- Ir5Pt [P4/mmm]: SevenNet-0 (machine-learned potential) volume of the unit cell (6 atoms) 89.07 Å³
- NaLiS2 [I-4m2]: vdW-DF3-opt1 cell volume V 201.8 Å³, number of formula units Z 2
- Ca$_2$C$_6$S [R$\bar{3}$m]: r²SCAN+rVV10 unit cell volume (hexagonal axes) 742.5 Å³, number of atoms in the cell 54
- SrRu2Ge2 [I4/mmm]: BLYP cell volume V 209.7 Å³, number of atoms in the cell 10
- CsNaCdS$_2$ [I$\bar{4}$m2]: TPSS unit-cell volume 289.6 Å³, number of formula units Z 2, volume per atom 28.96 Å³
- CoNi$_7$B$_4$ [Amm2]: DFT (PBEsol) volume of the unit cell 203.2 Å³, number of atoms in the cell 24, volume per atom 8.468 Å³
- HfNb$_2$Si$_2$C$_5$ [R3m]: DFT (PBEsol) volume of the unit cell (hexagonal axes) 384.9 Å³, number of formula units Z 3
- Zr$_3$N$_4$ (zirconium(IV) nitride) [C2/m]: DFT (r2SCAN) volume of the unit cell 190.3 Å³, number of formula units Z 2
- Ag2CdSiSe3Te [Cm]: optB88-vdW unit cell volume 449.2 Å³, number of atoms in the cell 16
- KGa(CN2)2 [C2/m]: DFT (r2SCAN) unit-cell volume 214.4 Å³, number of formula units Z 2
- ferroelectric LiTaO3 [R3c]: DFT (PBEsol) cell volume (hexagonal axes, 30 atoms) 312.9 Å³
- cubic zirconium nitride: rVV10 conventional cell volume (Z = 4) 99.16 Å³